First-principles data

DFT-r2SCAN run on MgCu2GeS2Te2 (space group C2) finished: ⟨d⟩ from the Mg site to its 4 NNs = 2.636 Å